Calculated properties

Within DFT-r2SCAN, the titanium tin carbide Ti<sub>6</sub>Sn<sub>2</sub>C (P-3m1, No. 164) is found to have a nearest neighbours (Ti–C) of 2.10 Å and a nearest neighbours (Ti–Sn) of 2.96 Å.

Within DFT-r2SCAN, the niobium rhenium nitride Nb<sub>3</sub>Re<sub>2</sub>N<sub>4</sub> (P6<sub>3</sub>/mmc, No. 194) is found to have a volume of 11.0 Å³ per atom.

the copper nickel vanadium oxide CuNiV<sub>2</sub>O<sub>7</sub> (Cc, No. 9) was studied in HSEsol, where its hole mass (harmonic mean over directions) equals 1.879 m_e, its largest spin moment on one atom equals 1.713 μB and its energy of mixing from Cu2V2O7 and Ni2V2O7 in the C2/c structure equals 1.147 meV/atom.

Within r2SCAN+SOC, Cd(BF4)I (C2/m) is found to have a valence spin splitting of 0.00 meV, a valence spin splitting coefficient α of 0.00 eV Å, a conduction spin splitting of 0.00 meV and a conduction spin splitting coefficient α of 0.00 eV Å.